Simulation summary

Cd2 Ga2 O5 in R3m, No. 160, under +5.4% shear between [0001] and [11-20] | HSE06 | theoretical smallest direct gap: 1.324 eV
Ru1 Ti1 W2 in Immm, No. 71 | AM05 | theoretical band gap: 0.00 eV
BiGeTe3 in P-31m, at 600 K | r2SCAN+rVV10 | lattice thermal conductivity (a): 1.2 W/(m K) | lattice thermal conductivity (b): 1.2 W/(m K) | lattice thermal conductivity (c): 0.45 W/(m K)
ordered Ga0.375Al0.625As in Cm, No. 8 | HSE06 | theoretical widest gap near the Fermi level: 1.892 eV | theoretical gap between filled and empty levels: 1.892 eV
MgIr2Al in P4/mmm | r²SCAN | field gradient Vzz (Mg): -0.23 ×10²¹ V/m² | field gradient's asymmetry (Mg): 0.00 | quadrupole coupling size (Mg): 1.10 MHz | highest NQR line (Mg): 0.329 MHz | field gradient Vzz (Al): 0.64 ×10²¹ V/m² | field gradient's asymmetry (Al): 0.00
Al1 In2 N4 Sc1 (11-20) in R3m, No. 160, 7.9 Å thin film | PBEsol | work function: 4.36 eV
Po2Bi2S in R-3m | PET-MAD-S 1.6+D3(BJ) (machine-learned potential) | energy of formation: -0.27 eV/atom
TiAlN2(001) (P4/mmm) [rock salt (100)] deposited on GeO2(100) (P42/mnm) | r2SCAN+rVV10 | shortest distance across: 1.71 Å | interface dipole: -4.27 eV
B6 In1 La4 Ni2 in R-3m, No. 166 | r²SCAN | elastic constant (C11): 232 GPa | elastic constant (C12): 31.0 GPa | elastic constant (C13): 35.1 GPa | elastic constant (C33): 143 GPa | elastic constant (C44): 52.2 GPa | elastic constant (C14): -2.1 GPa
Rb3KMn2Cl8 in P-3m1 | r2SCAN+U+rVV10 | mean spins with what they induce (Mn): 5 μB
Cd1 Sn1 Te4 Zn2 in I-4, No. 82 | HSE06 | mean electron mass: 0.23 m_e
Fm-3m KBr(100) on P63/mmc BN(0001) | r2SCAN+rVV10 with HSE06 band edges | valence offset (film less substrate): 0.306 eV | conduction offset (film less substrate): 0.305 eV
kukharenkoite-(La) (Ba2La(CO3)3F) | r²SCAN | field gradient Vzz (La): -6.76 ×10²¹ V/m² | field gradient's asymmetry (La): 0.24 | quadrupole coupling size (La): 33.7 MHz | highest NQR line (La): 7.18 MHz | field gradient Vzz (F): 0.96 ×10²¹ V/m² | field gradient's asymmetry (F): 0.88
Ag2 Ge1 In2 Se6 in Cc, No. 9 | r2SCAN+rVV10 | hole mass (along c): 0.88 m_e | hole mass (along b): 0.93 m_e | hole mass (normal to the bc plane): 3.2 m_e
Hf3 N8 Ta1 Zr4 in R-3m, No. 166, Ti_Zr defect (site 1 of 2), 1/8 substitution | r²SCAN | density of states within about 0.4 eV of the Fermi level: 0.336 states/eV per atom
C6H2N14O4 in P21/c, No. 14 | r2SCAN+rVV10 shifted to the HSE06 gap | refractive index at long wavelengths: 1.85 | electronic permittivity: 3.41 | refractive index at 589 nm: 1.92 | birefringence at long wavelengths: 0.338 | birefringence at 589 nm: 0.376 | Abbe number: 13